With DFT (r2SCAN), we obtain for HfMo2 (space group P63/mmc) a magnetic moment of 0.00 μB/formula unit.
Calculations on orthorhombic TiS2 (titanium disulphide) (space group Pnma, #62) with DFT (r2SCAN) yield a M_tot of 0.00 μB per formula unit.
With DFT (r2SCAN), we obtain for tetragonal MgRuGe (space group P4/nmm, #129) a magnetic moment of 0.00 μB per formula unit.
With r2SCAN+rVV10, we obtain for monoclinic NiRhBi4 (space group Cm, #8) a net moment per formula unit of 0.00 μB.
With r2SCAN+rVV10, we obtain for rhombohedral MnTe2 (manganese ditelluride) (space group R-3m, #166) a net moment per formula unit of 0.00 μB.
With DFT (r2SCAN), we obtain for orthorhombic Na4Cr3Fe3O12 (space group F222, #22) (remark: another spin order may be lower) a magnetic moment of 22.04 μB/formula unit.
Calculations on orthorhombic Cu2GeSe3 (copper germanium selenide) (space group Pnma, #62) with hybrid DFT (HSE06) yield a magnetic moment of 0.00 μB per formula unit.
With r2SCAN+rVV10, we obtain for MoTeSe (space group P-3m1) a total magnetic moment of 0.00 μB per formula unit.
With DFT (LDA), we obtain for L10 NiPt (space group P4/mmm) a net magnetic moment of 0.00 μB/formula unit.
Calculations on triclinic Nb2OTe4Cl10 (space group P-1, #2) with r2SCAN+rVV10 yield a total magnetic moment of 0.00 μB per formula unit.
Calculations on UAsTe (space group P4/nmm) with WC yield a total magnetic moment of 2.22 μB per formula unit.
With DFT (r2SCAN), we obtain for tetragonal Rh3IrAl4 (space group P4/mmm, #123) a total magnetic moment per formula unit of 0.00 μB.
With DFT (r2SCAN), we obtain for trigonal Ca2Mg3FeAs4 (space group P3m1, #156) a total spin moment of 0.00 μB per formula unit.
With DFT (PBEsol), we obtain for orthorhombic Fe2Co3ZnO8 (space group Imm2, #44) (remark: another spin order may be lower) a net magnetic moment of 5.00 μB/formula unit.
With DFT (PBEsol), we obtain for tetragonal Co2Ni (space group I4/mmm, #139) a magnetic moment of 3.97 μB/formula unit.
Calculations on cubic Cs2GeI6 (space group Fm-3m, #225) with hybrid DFT (HSE06) yield a total magnetic moment of 0.00 μB per formula unit.
Calculations on rhombohedral Li6Ca2PbO6 (space group R-3, #148) with DFT (r2SCAN) yield a magnetic moment of 0.00 μB/formula unit.
Calculations on cubic V2Ti2O7 (space group Fd-3m, #227) with hybrid DFT (HSE06) (remark: another spin order may be lower) yield a magnetic moment of 4.00 μB/formula unit.
Calculations on orthorhombic NdCuO3 (space group Pnma, #62) with r2SCAN+U (remark: 4f moments left out) yield a net magnetic moment of 0.00 μB/formula unit.
Calculations on Ti3Ir2CoGa2Al (space group Amm2) with DFT (LDA) yield a magnetic moment per formula unit of 0.13 μB.
With DFT (r2SCAN), we obtain for monoclinic UCrGa2 (space group P2_1/m, #11) a net moment per formula unit of 0.00 μB.
With DFT (r2SCAN), we obtain for orthorhombic Ba2Si3 (space group Cmcm, #63) a magnetic moment per formula unit of 0.00 μB.
With DFT (r2SCAN), we obtain for monoclinic MgNb3O8 (space group Cm, #8) a net magnetic moment of 0.00 μB/formula unit.
Calculations on MgIn2S4 (space group Imma) with DFT (r2SCAN) yield a magnetic moment of 0.00 μB/formula unit.